- orthorhombic Zr5Pd3 in Pmmm: r2SCAN meta-GGA electrons per atom (filled shells, Zr 4d) 3.0, band centre from the Fermi level (filled shells, Zr 4d) -1.78 eV, electrons per atom (filled shells, Pd 4d) 9.2, band centre from the Fermi level (filled shells, Pd 4d) -3.74 eV
- triclinic Rb2TlNp2O7 in P-1: r2SCAN+U electrons per atom (filled shells, Rb 4p) 5.9, band centre from the valence band top (filled shells, Rb 4p) -10.16 eV, electrons per atom (filled shells, Tl 6s) 1.8, band centre from the valence band top (filled shells, Tl 6s) -3.33 eV, electrons per atom (filled shells, Tl 6p) 0.5, band centre from the valence band top (filled shells, Tl 6p) -3.30 eV
- cubic Ba4Bi3FeO12 in Im-3m: r2SCAN+U electrons per atom (filled shells, Fe 3d) 5.7, band centre from the Fermi level (filled shells, Fe 3d) -6.34 eV, electrons per atom (filled shells, O 2p) 5.1, band centre from the Fermi level (filled shells, O 2p) -3.01 eV
- orthorhombic LiCoGeO4 in Imma: r2SCAN+U electrons per atom (filled shells, O 2p) 5.0, band centre from the valence band top (filled shells, O 2p) -2.88 eV
- tetragonal Ca2Rh4Sn3Sb in P-4m2: r2SCAN meta-GGA electrons per atom (filled shells, Sb 5s) 1.6, band centre from the Fermi level (filled shells, Sb 5s) -10.23 eV, electrons per atom (filled shells, Sb 5p) 3.5, band centre from the Fermi level (filled shells, Sb 5p) -3.87 eV
- rhombohedral Y3Ni2Al7 in R-3m: r2SCAN meta-GGA electrons per atom (filled shells, Y 4d) 2.2, band centre from the Fermi level (filled shells, Y 4d) -1.94 eV, electrons per atom (filled shells, Ni 3d) 9.0, band centre from the Fermi level (filled shells, Ni 3d) -1.95 eV, electrons per atom (filled shells, Al 3p) 2.3, band centre from the Fermi level (filled shells, Al 3p) -3.18 eV
- Cs3La2NpSe6 in C2/m: r2SCAN+rVV10 electrons per atom (filled shells, Cs 5p) 6.0, band centre from the valence band top (filled shells, Cs 5p) -9.11 eV, electrons per atom (filled shells, La 5d) 1.7, electrons per atom (filled shells, La 4f) 0.2, band centre from the valence band top (filled shells, La 4f) -1.79 eV, electrons per atom (filled shells, Np 6d) 1.8
- orthorhombic Lu6Co2Ga in Immm: r2SCAN meta-GGA electrons per atom (filled shells, Ga 4s) 1.1, band centre from the Fermi level (filled shells, Ga 4s) -6.34 eV, electrons per atom (filled shells, Ga 4p) 2.6, band centre from the Fermi level (filled shells, Ga 4p) -1.92 eV
- Cs3PaU2As6 in C2/m: r2SCAN+rVV10 electrons per atom (filled shells, Cs 5p) 5.9, band centre from the valence band top (filled shells, Cs 5p) -8.97 eV, electrons per atom (filled shells, Pa 6d) 2.9, electrons per atom (filled shells, Pa 5f) 1.6, band centre from the valence band top (filled shells, Pa 5f) -0.65 eV, electrons per atom (filled shells, U 6d) 2.7
- triclinic NaTl2TiCl6 in P-1: r2SCAN+U+rVV10 electrons per atom (filled shells, Tl 6s) 2.0, band centre from the valence band top (filled shells, Tl 6s) -4.06 eV, electrons per atom (filled shells, Tl 6p) 0.7, electrons per atom (filled shells, Ti 3d) 2.4, band centre from the valence band top (filled shells, Ti 3d) -2.64 eV, electrons per atom (filled shells, Cl 3p) 5.5
- CsTl2MgF5 in Immm: r2SCAN meta-GGA electrons per atom (filled shells, F 2p) 5.7, band centre from the valence band top (filled shells, F 2p) -2.15 eV
- MgGa4Al in P6/mmm: r2SCAN meta-GGA electrons per atom (filled shells, Ga 4s) 1.2, band centre from the Fermi level (filled shells, Ga 4s) -5.90 eV, electrons per atom (filled shells, Ga 4p) 2.2, band centre from the Fermi level (filled shells, Ga 4p) -4.10 eV, electrons per atom (filled shells, Al 3p) 1.8, band centre from the Fermi level (filled shells, Al 3p) -4.82 eV
- Ti2TcGa in P4/mmm: r2SCAN meta-GGA electrons per atom (filled shells, Ga 4p) 2.6, band centre from the Fermi level (filled shells, Ga 4p) -3.04 eV
- Yb2OsB6 in Pbam: r2SCAN meta-GGA electrons per atom (filled shells, Yb 5d) 2.0, band centre from the Fermi level (filled shells, Yb 5d) -4.59 eV, electrons per atom (filled shells, Yb 4f) 13.3, band centre from the Fermi level (filled shells, Yb 4f) -1.16 eV, electrons per atom (filled shells, Os 5d) 6.6, band centre from the Fermi level (filled shells, Os 5d) -3.23 eV
- orthorhombic CsRbHI3 in Cmcm: r2SCAN+rVV10 electrons per atom (filled shells, Cs 5p) 6.0, band centre from the valence band top (filled shells, Cs 5p) -7.32 eV, electrons per atom (filled shells, Rb 4p) 6.0, band centre from the valence band top (filled shells, Rb 4p) -9.79 eV, electrons per atom (filled shells, H 1s) 0.7, band centre from the valence band top (filled shells, H 1s) -4.71 eV
- rhombohedral YScAsTe in R3m: r2SCAN+rVV10 electrons per atom (filled shells, Y 4d) 2.1, electrons per atom (filled shells, Sc 3d) 1.8, band centre from the Fermi level (filled shells, Sc 3d) -2.74 eV, electrons per atom (filled shells, As 4s) 1.5, band centre from the Fermi level (filled shells, As 4s) -11.23 eV, electrons per atom (filled shells, As 4p) 4.0
- Ac2MgSnS6 in P21/c: r2SCAN meta-GGA electrons per atom (filled shells, Ac 6d) 1.7, electrons per atom (filled shells, Ac 5f) 0.5, band centre from the valence band top (filled shells, Ac 5f) -3.07 eV, electrons per atom (filled shells, Sn 5s) 1.1, band centre from the valence band top (filled shells, Sn 5s) -7.86 eV, electrons per atom (filled shells, Sn 5p) 1.9
- BaPb2(BO3)2 in P-3: r2SCAN+rVV10 electrons per atom (filled shells, B 2p) 1.1, band centre from the valence band top (filled shells, B 2p) -4.01 eV, electrons per atom (filled shells, O 2p) 5.0, band centre from the valence band top (filled shells, O 2p) -2.49 eV
- monoclinic Sc5Cu in C2/m: r2SCAN meta-GGA electrons per atom (filled shells, Sc 3d) 1.9, band centre from the Fermi level (filled shells, Sc 3d) -0.98 eV, electrons per atom (filled shells, Cu 3d) 9.7, band centre from the Fermi level (filled shells, Cu 3d) -3.38 eV
- orthorhombic Sr3Pd2Zn3 in Cmcm: r2SCAN meta-GGA electrons per atom (filled shells, Pd 4d) 9.7, band centre from the Fermi level (filled shells, Pd 4d) -3.03 eV, electrons per atom (filled shells, Zn 3d) 10, band centre from the Fermi level (filled shells, Zn 3d) -7.35 eV
- tetragonal Sr2Pt4Sn3Ge in P-4m2: r2SCAN meta-GGA electrons per atom (filled shells, Pt 5d) 9.1, band centre from the Fermi level (filled shells, Pt 5d) -3.46 eV, electrons per atom (filled shells, Sn 5s) 1.5, band centre from the Fermi level (filled shells, Sn 5s) -7.81 eV, electrons per atom (filled shells, Sn 5p) 2.9, band centre from the Fermi level (filled shells, Sn 5p) -3.37 eV
- tetragonal Ba2IrBiN in P4/mmm: r2SCAN+rVV10 electrons per atom (filled shells, Ba 5p) 6.0, band centre from the Fermi level (filled shells, Ba 5p) -13.65 eV, electrons per atom (filled shells, Ir 5d) 7.6, band centre from the Fermi level (filled shells, Ir 5d) -2.43 eV, electrons per atom (filled shells, Bi 6s) 1.8, band centre from the Fermi level (filled shells, Bi 6s) -10.16 eV
- tetragonal FePd2Pt6 in P4_2/mnm: r2SCAN meta-GGA electrons per atom (filled shells, Fe 3d) 6.3, band centre from the Fermi level (filled shells, Fe 3d) -4.13 eV, electrons per atom (filled shells, Pd 4d) 9.2, band centre from the Fermi level (filled shells, Pd 4d) -3.10 eV, electrons per atom (filled shells, Pt 5d) 9.0, band centre from the Fermi level (filled shells, Pt 5d) -3.35 eV
- BaPd3Au9 in C2/m: r2SCAN meta-GGA electrons per atom (filled shells, Ba 5p) 6.0, band centre from the Fermi level (filled shells, Ba 5p) -13.10 eV, electrons per atom (filled shells, Pd 4d) 9.4, band centre from the Fermi level (filled shells, Pd 4d) -2.33 eV, electrons per atom (filled shells, Au 5d) 9.8, band centre from the Fermi level (filled shells, Au 5d) -3.97 eV
- NbVO4 in C2: r2SCAN+U electrons per atom (filled shells, Nb 4d) 2.5, band centre from the valence band top (filled shells, Nb 4d) -6.22 eV, electrons per atom (filled shells, V 3d) 3.1, band centre from the valence band top (filled shells, V 3d) -2.58 eV, electrons per atom (filled shells, O 2p) 4.9, band centre from the valence band top (filled shells, O 2p) -4.74 eV
- rhombohedral K2HgZnBr6 in R3: r2SCAN+rVV10 electrons per atom (filled shells, Br 4p) 5.6, band centre from the valence band top (filled shells, Br 4p) -1.11 eV
- CsRbGeO3 in C2/m: r2SCAN meta-GGA electrons per atom (filled shells, Cs 5p) 5.9, band centre from the valence band top (filled shells, Cs 5p) -6.72 eV, electrons per atom (filled shells, Rb 4p) 6.0, band centre from the valence band top (filled shells, Rb 4p) -9.15 eV, electrons per atom (filled shells, Ge 4s) 0.6, band centre from the valence band top (filled shells, Ge 4s) -6.13 eV
- trigonal Y3Ga5ZrO14 in P321: r2SCAN meta-GGA electrons per atom (filled shells, Zr 4d) 1.7, band centre from the valence band top (filled shells, Zr 4d) -2.86 eV, electrons per atom (filled shells, O 2p) 4.9, band centre from the valence band top (filled shells, O 2p) -1.80 eV
- cubic Rb3NbPo4 in I-43m: r2SCAN+rVV10 electrons per atom (filled shells, Rb 4p) 6.0, band centre from the valence band top (filled shells, Rb 4p) -11.22 eV, electrons per atom (filled shells, Nb 4d) 4.0, band centre from the valence band top (filled shells, Nb 4d) -1.76 eV, electrons per atom (filled shells, Po 6p) 4.7, band centre from the valence band top (filled shells, Po 6p) -1.35 eV
- C15H17N5S2 in P-1: r2SCAN+rVV10 electrons per atom (filled shells, C 2p) 2.7, band centre from the valence band top (filled shells, C 2p) -5.85 eV, electrons per atom (filled shells, H 1s) 0.6, band centre from the valence band top (filled shells, H 1s) -6.15 eV, electrons per atom (filled shells, N 2p) 3.2, band centre from the valence band top (filled shells, N 2p) -5.69 eV
- tetragonal Ba2MgAu3Sb4 in P-4m2: r2SCAN+rVV10 electrons per atom (filled shells, Sb 5p) 4.1, band centre from the Fermi level (filled shells, Sb 5p) -3.28 eV
- Ba2Pd4Sn3Ge in P-4m2: r2SCAN meta-GGA electrons per atom (filled shells, Ba 5p) 6.0, band centre from the Fermi level (filled shells, Ba 5p) -13.38 eV, electrons per atom (filled shells, Pd 4d) 9.4, band centre from the Fermi level (filled shells, Pd 4d) -3.13 eV, electrons per atom (filled shells, Sn 5s) 1.5, band centre from the Fermi level (filled shells, Sn 5s) -7.34 eV